compound  space group  system  theory  result
BaPdO3 (barium palladium oxide)  P6_3/mmc, #194  -  hybrid DFT (HSE06)  computed min. direct gap 3.46 eV; computed E_gap with SO coupling 3.14 eV
HfLa2N2Te2  I4/mmm, #139  -  DFT (r2SCAN)  pressure derivative of the band gap -41.0 meV/GPa; computed hydrostatic deformation potential of the gap (dE_g/dlnV) 1.47 eV; computed logarithmic volume derivative of the minimum direct bandgap 1.47 eV; incompressibility K 35.8 GPa
MnGa2Se4 (manganese gallium selenide)  I-4, #82  -  DFT (r2SCAN)  ∂Pa/∂T at constant strain at 300 K 0.97 MPa/K; b-axis thermal pressure coefficient at 300 K 0.97 MPa/K; thermal pressure coefficient along the c axis at 300 K 0.93 MPa/K
RbLiBr2  Immm  (100) surface, 8.5 Å film  PET-OMAD-S (machine-learned potential)  surface energy 0.22 J/m2